r²SCAN gives Na3Ce2NpN6 (space group C2/m) a calculated minimum direct band gap of 1.04 eV and a bandgap calculated with spin–orbit coupling (SOC) of 0.81 eV.

r²SCAN+rVV10 gives C13H9ClFNO (space group Cc) an n-type DOS effective mass of 5.0 m0, a N_c at 300 K of 2.8e+20 cm⁻³, an energy difference between the first and second conduction bands of 0.00 eV, a hole effective mass of 13 m0, a hole density-of-states effective mass of 13 m0 and an effective density of states for holes at T = 300 K of 1.1e+21 cm⁻³.

r²SCAN+U+rVV10 gives Br6 Cs2 Mn1 Pd1 (space group Fm-3m) a Mn atomic magnetic moment μ(Mn) of 4.38 Bohr magnetons, a Pd atomic magnetic moment μ(Pd) of -1.07 Bohr magnetons and a Br atomic magnetic moment μ(Br) of -0.07 Bohr magnetons.

r²SCAN predicts that Cl1 I2 La1(310) surface (space group I4/m) has a surface energy per unit area of 0.15 J/m^2.

r²SCAN predicts that Ba2 Cu1 Sn4 Zn3 (space group P-4m2) has an imaginary part of the dielectric constant due to interband transitions at 3 eV of 15 and an imaginary part of the dielectric constant due to interband transitions at 5 eV of 6.1.

r²SCAN gives Au1 Cr4 V5 (space group P4/mmm) an absorption cross section per unit volume of a small sphere in water from 400 to 700 nm of 7.8 μm²/μm³ and an absorption cross section per unit volume of a small sphere in water from 700 to 1350 nm of 5.1 μm²/μm³.

PBE0 gives the Ta-Y pair (Ta_Hf–Y_Zr) in ordered Hf0.5Zr0.5O2 (space group Pc) (ordered alloy phase) a binding energy (> 0 is attractive) for (Ta_Hf-Y_Zr)^{1+} formed from Ta_Hf^{1+} + Y_Zr^{0} of 0.14 eV, a binding energy (> 0 is attractive) for (Ta_Hf-Y_Zr)^{0} formed from Ta_Hf^{1+} + Y_Zr^{1-} of 0.26 eV and a binding energy (> 0 is attractive) for (Ta_Hf-Y_Zr)^{1-} formed from Ta_Hf^{0} + Y_Zr^{1-} of 0.13 eV.

r²SCAN+D3(BJ) gives In2Ga2N3As (space group Pm) an E_form of -0.05 eV per atom.

DD-RSH-CAM predicts that Ca4PBr5 (space group C2/m) has a calculated minimum vertical band gap of 3.942 eV.

HSE06 gives perovskite gadolinium scandium oxide (uniaxially strained by +1% along [100]) a highest spin magnetic moment among all atomic sites of 6.931 Bohr magnetons, an energy difference ΔE with respect to the unstrained lattice of 0.966 meV per atom and a σ_uniaxial (tensile > 0) of 2.481 GPa.

r²SCAN predicts that Ru3 Zr5 (space group P4/mmm) (uniaxially strained by -2.25% along [110]) has a lowest zone-centre optic mode frequency (negative when imaginary) of 59.10 1/cm.

r²SCAN+rVV10 predicts that Ag3NbS4 (space group P-43m) has an average phonon frequency of the Ag atoms of 84 1/cm, an average phonon frequency of the Nb atoms of 220 1/cm and an average phonon frequency of the S atoms of 261 1/cm.

r²SCAN+rVV10 predicts that C11H13BrO (space group P2_1) has a hole effective mass along the b axis of 2.4 m0 and an a-axis hole effective mass of 3.6 m0.

r²SCAN predicts that Ag1 Au2 Ta1 (space group P4/mmm) has a CIELAB lightness L* of 82, an a* value of 1, a b* coordinate in CIELAB colour space of 12 and a C* (CIELAB color) of 12.

r²SCAN predicts that In1 O4 Sc1 Zn1 (space group R3m) (ε_biax = +2% in the (0001) plane, all other strains zero) has an effective mass of electrons of 0.27 m0.

HSE06+D3(BJ) predicts that Al1 S1 Si1 (space group R-3m) (external pressure of 2 GPa) has a calculated minimum vertical band gap of 2.377 eV.